At the DFT (r2SCAN+U) level, Fe1 Mo1 O4 (P2/c) (start: r²SCAN+U) shows a band gap of the r2SCAN+U starting point for G0W0 of 0.79 eV.